Computed values

formula  space group  functional  unscreened free-carrier plasma energy ħω_p [eV]  minimum principal-axis bare plasma energy ħω_p,min [eV]  lowest plasmon excitation energy [eV]  solar absorptivity of the opaque material [%]  visible transmittance T_vis at a film thickness of 10 nm [%]  hyperbolic bandwidth [eV]
SmIr3B2  P6/mmm  r²SCAN  4.35  3.43  19.53  44  21  0.00